* Cu₂MgSnTe₄ (I4̄2m): HSE06 hybrid DFT calculated band gap 0.93 eV
* CaVF6 (P-1): r²SCAN+U average second-order on-site IFC of Ca atoms 141 N/m, average second-order on-site IFC of V atoms 561 N/m, average second-order on-site IFC of F atoms 124 N/m
* Ti₄SnN₂Se (P6̄m2): HSE06 hybrid DFT calculated band gap 0.00 eV
* NaBaCuO2 (P2/c): r²SCAN+SOC VB spin splitting 0.00 meV, k-linear spin-splitting coefficient of the valence band 0.00 eV Å, conduction band spin-splitting energy 0.00 meV, spin-splitting parameter α of the conduction band 0.00 eV Å
* Y4MgZn5 (P4/mmm): r2SCAN meta-GGA yttrium 4d occupation number per atom 2.6, yttrium 4d band centre (filled states only, Fermi level at zero) -1.78 eV, zinc 3d occupation number per atom 9.9, zinc 3d band centre (filled states only, Fermi level at zero) -7.28 eV
* Zn₂MoO₄(TeO₃) (P2₁), Zn-site Co (Co(Zn)), site at 0.02 0 0.26, multiplicity 2, Wyckoff letter a: HSE06 hybrid DFT (+1/0) thermodynamic transition level above the valence band edge 1.38 eV, (+1/0) thermodynamic transition level below the conduction band edge 3.42 eV
* NiGe(001)/Ge(001), H interstitial at the interface, 2D concentration of 1.03×10¹⁴ atoms per cm²: HSE06 hybrid DFT (remark: the Fermi level reaches a band edge; an idealized interface; the same calculation in r2SCAN failed its lab check) ΦBn 0.72 eV, hole barrier height 0.02 eV
* NaDySe₂ (R3̄m), Se-site F (F(Se)), under the most favorable growth conditions for the defect: r²SCAN+rVV10 with HSE06 band edges defect formation energy with EF halfway between the VBM and CBM -0.05 eV
* Ta₆O₁₃ (C2/m): r2SCAN meta-GGA lightness (L*) 56, CIELAB a* 5, b* value 8, CIELAB chroma 10
* K2Pb2Te2Se (C2/m): r²SCAN+rVV10 electron effective mass 0.47 mₑ
* Nb₂CuP (P2₁/m): r2SCAN meta-GGA volume-specific absorption cross-section σ_abs/V of a small sphere in H₂O (400–700 nm) 12 μm²/μm³, volume-specific absorption cross-section σ_abs/V of a small sphere in H₂O (700–1350 nm) 4.5 μm²/μm³
* bilayer MoMnTeO₆: r²SCAN+rVV10 energy per unit area required to separate the layers 0.537 J m-2, ks 44.0 GPa/nm, interlayer distance between facing atomic planes 1.25 Å